* pyrite-type magnesium peroxide, (100) face, O-terminated, with Mg beneath: r2SCAN surface energy 1.04 J/m2
* CoAuK2O4 (space group No. 38), (010) face, 11.1-Å-thick slab: r²SCAN+rVV10 (remark: doubtful: it includes the strain energy of another functional's geometry) surface energy 0.33 J/m2